DFT (r2SCAN) predicts that NbNd2KO6 (C2/m, monoclinic) (remark: 4f levels left out) has a calculated minimum vertical gap between the valence and conduction bands of 4.22 eV. r2SCAN+rVV10 predicts that NbTe2 (P63/mmc) has an ωp of 2.56 eV, a Fermi velocity vF (rms) of 3.26 ×10⁵ m/s, a bulk resistivity × electron mean free path of 26.1 ×10⁻¹⁶ Ω m², a lowest Drude plasma frequency of 1.04 eV, a largest principal plasma frequency of 3.04 eV and a resistivity × MFP along the best axis of 18.6 ×10⁻¹⁶ Ω m². r2SCAN with HSE06 band edges gives vanadium incorporated on the La sublattice in La4Si2O7Se3 (I41/amd, tetragonal) (Wyck. 16h, x/a = 0, y/b = 0.01, z/c = 0.33) a (+1/0) donor level above the valence band of 0.24 eV, a (+1/0) donor level below the conduction band of 3.09 eV, a (0/−1) acceptor level above the valence band of 1.05 eV, a (0/−1) acceptor level below the conduction band of 2.28 eV, a (−1/−2) double acceptor level above the valence band of 3.08 eV and a (−1/−2) double acceptor level below the conduction band of 0.25 eV. mBEEF gives Hf3InN (Pmmm) an atomic volume of 17.5 A^3/atom. DFT (r2SCAN) gives Ca3Al2O6 (tricalcium aluminate) (I4/mmm, tetragonal) a density-of-states mass of conduction electrons of 0.80 mₑ, a CB effective density of states at room temperature of 1.8e+19 per cm³, an energy difference between the first and second conduction bands of 1.03 eV, a hole mass of 1.1 mₑ, a hole DOS effective mass of 2.2 mₑ and a NV (300 K) of 8e+19 per cm³. DFT (r2SCAN) predicts that RhPd5Al6 (Cmmm) has a mean Bader effective charge QB of Rh of -2.31 e, a mean Bader effective charge QB of Pd of -1.78 e and a mean Bader effective charge QB of Al of 1.87 e. r2SCAN+rVV10 gives Th2CCl3 (C2/m) an elastic constant C11 of 60.5 GPa, an elastic constant C12 of 15.7 GPa, an elastic constant C13 of 16.7 GPa, an elastic constant C22 of 99.9 GPa, an elastic constant C23 of 34.6 GPa and an elastic constant C33 of 78.7 GPa. DFT (r2SCAN) predicts that the 193Ir nuclear gamma resonance (NGR) spectrum of IrFeHf (Imma, orthorhombic) has an Ir IS vs. Ir metal of 1.28 mm/s. DFT (r2SCAN) gives ZnCoTi2 (P4/mmm, tetragonal) an elastic shear modulus of 68.0 GPa, an elastic modulus of 175 GPa, a Poisson's ratio of 0.29, a volumetric mass density of 6.36 g/cm^3, a hydrostatic bulk modulus of 137 GPa and an elastic anisotropy index Aᵁ of 0.72. DFT (r2SCAN) predicts that Ag3Pt (P-6m2, hexagonal) has a mean interband ε″ (800–2500 nm) of 23. HSE06 fit to orders predicts that Ni2V2O7 (C2/c) (transition: Néel) has a Néel temperature in the mean-field approximation from a fit to HSE06 energies of magnetic configurations of 30 K, a HSE06 Weiss constant from a fit to ordered spin states of 2 K, a magnon band width W_mag (HSE06 fit to spin configurations) of 12 meV and a spin-wave velocity (HSE06, total-energy mapping) of 2.2 km s⁻¹. r2SCANh gives Zr4SrN6 (P2/m, monoclinic) a calculated minimum vertical gap between the valence and conduction bands of 2.43 eV, a calculated E_gap with SO coupling of 2.22 eV, a volumetric mass density of 5.51 g/cm^3 and a decomposition energy (negative if stable) of 21 meV atom⁻¹. r2SCAN+SOC gives CrTaC (P3m1, trigonal) (ε_biax = +1.5% in the (11-20) plane) a density of states within about 0.2 eV of the Fermi energy of 0.448 states/eV per atom and a ⟨vF⟩ of 3.906 10⁵ m/s. r2SCAN with HSE06 band edges gives Mo incorporated on the As sublattice in AgSrAsO4 (Cmcm, orthorhombic) (at the chemical potentials of the host's decomposition phases) (remark: further charges may be stable) a defect formation enthalpy with the Fermi energy at midgap of 0.88 eV. DFT (r2SCAN) predicts that the (0 0 1) face of GaZr (I41/amd, tetragonal) (terminated by Zr over Ga) has a surface energy σ of 1.54 J m-2. DFT (LDA) gives Fe2LaGe (P63/mmc, hexagonal) an atomic volume of 17.8 A^3/atom. hybrid DFT (HSE06) predicts that Ba incorporated on the Rb sublattice in RbH2PO3 (rubidium dihydrogen phosphite) (P21/c, monoclinic) (crystallographic site 4e, x/a = 0.05, y/b = 0.02, z/c = 0.23) has a (+1/−1) transition level above the valence band of 5.98 eV and a (+1/−1) transition level below the conduction band of 2.12 eV. DFT (r2SCAN) predicts that wurtzite beryllium selenide (P63mc, hexagonal) has a calculated energy gap of 3.71 eV. Measurements on BeSe (F-43m) find a band gap of 4.2 eV. phonons at Γ and the response to a field (r2SCAN+rVV10) predicts that Zn3Al2Te6 (R3) has a zero-frequency dielectric constant ε(0) given to AMSET of 9.9 and an effective energy of the polar optical phonons of 25 meV. DFT (r2SCAN) predicts that BaCdAsF (P4/nmm) has an E_form of -2.09 eV/atom. r2SCAN + spin-orbit coupling gives Bi4GeS7 (Cm, monoclinic) (remark: The undoped crystal's own electrons and holes change the coefficient by 10 μV/K or more up to 10¹⁹ per cm³ at 600 K and up to 10²⁰ at 900 K, and the second set's often at heavier doping and lower temperature too. Those values, of which some even have their sign reversed, hang on the gap, and on giving electrons and holes the same relaxation time. r2SCAN usually makes a gap too narrow. HSE06 gives these bands a gap of 0.56 eV) an intrinsic carrier conc. (T = 300 K) of 2.8e+16 per cm³, an intrinsic carrier conc. (T = 600 K) of 2.4e+18 per cm³ and an intrinsic carrier conc. (T = 900 K) of 1.4e+19 per cm³. r2SCAN + spin-orbit coupling predicts that hole carriers in Cu2BaSiTe4 (I222, orthorhombic) (remark: The undoped crystal's own electrons and holes change the coefficient by 10 μV/K or more up to 10¹⁹ per cm³ at 300 K, up to 10¹⁹ at 600 K and up to 10²⁰ at 900 K, and the second set's often at heavier doping and lower temperature too. Those values, of which some even have their sign reversed, hang on the gap, and on giving electrons and holes the same relaxation time. r2SCAN usually makes a gap too narrow. HSE06 gives these bands a gap of 0.59 eV) has a Seebeck coefficient S at T = 900 K and doping concentration 1e+18 cm⁻³ of -30 uV/K, a Seebeck coefficient S at T = 900 K and doping concentration 1e+19 cm⁻³ of 17 uV/K, a Seebeck coefficient S at T = 900 K and doping concentration 1e+20 cm⁻³ of 147 uV/K and a Seebeck coefficient S at T = 900 K and doping concentration 1e+21 cm⁻³ of 48 uV/K. r2SCAN+U+rVV10 shifted to the HSE06 gap predicts that Fe2CdCsCl8 (P-1, triclinic) has a calculated offset of the absorption onset above the band gap of 0.05 eV, an absorption threshold for vertical transitions at α = 10 μm⁻¹ of 3.47 eV, a direct optical absorption coefficient α at λ = 589 nm of 0.00 per μm and a maximum theoretical PV efficiency for a 0.5-micrometer-thick absorber (direct absorption only) of 10.1 %. r2SCAN+rVV10 gives ZrBS (Cmcm) an atomic volume of 14.4 A^3/atom. r2SCAN with HSE06 band edges predicts that a S vacancy defect in Ca3SeS2 (P-3m1, trigonal) (in the growth limit that most favours this defect) (remark: further charges may be stable) has a defect formation enthalpy with the Fermi energy at midgap of -0.46 eV. DFT (r2SCAN) gives a random alloy of Mn0.5Rh0.5Sn2 (I4/mcm) an average magnitude of the local Mn spin moment (atomic spheres) of 3.59 Bohr magnetons and an average magnitude of the local Rh spin moment (atomic spheres) of 0.13 Bohr magnetons. r2SCAN+rVV10 gives R-3m Y2C(0001) on R3c BaB2O4(11-20) (remark: this method failed a lab check: work of separation) a work of separation of 0.73 J m-2. r2SCAN+rVV10 predicts that CrSiTeO7 (P-1, triclinic) has an E_form of -1.91 eV/atom. DFT (r2SCAN) gives the (10-11) face of Al4AgNa11F24 (R3, rhombohedral) (remark: perhaps lowered by a distortion) a surface energy σ of 0.60 J m-2. DFT (r2SCAN) gives AlAuSc (P-62m, hexagonal) a ħω_p (intraband, unscreened) of 3.90 eV, a lowest principal unscreened plasma frequency of 2.54 eV, a lowest plasmon energy ħω_pl of 12.81 eV, a localised surface plasmon Q factor (−ε1/ε2) for 633 nm light of 0.06, a solar absorptance αs (opaque) of 42 % and a visible light transmittance of a 10 nm film of 24 %. DFT (r2SCAN) gives AlGa5Zn (P4/mmm, tetragonal) an average volume of zinc atoms by Bader partitioning of 16.3 Å^3, an average volume of gallium atoms by Bader partitioning of 18.7 Å^3 and an average volume of aluminum atoms by Bader partitioning of 13.7 Å^3. SevenNet-0 (machine-learned potential) predicts that Pd5Ni4 (Immm) (remark: without LO-TO splitting) has a highest phonon wavenumber at q = 0 (without LO–TO splitting) of 215 cm-1.